At the PBEsol level, AlB2-type niobium diboride shows a cell volume (3 atoms) of 27.28 Å³ and a volume per atom of 9.093 Å³.
At the PBE level, LiRhAl2 [Fm-3m, no. 225] shows a cell volume of 222.3 Å³ and a number of formula units Z of 4.
According to r²SCAN+U, Cs5Ce2Cl12 [C2/m, no. 12] has a unit cell volume (Z = 2) of 1380 Å³.
At the r2SCAN level, TlY2PuO8 [Cmmm, no. 65] shows a cell volume of 350.4 Å³ and a number of formula units Z of 2.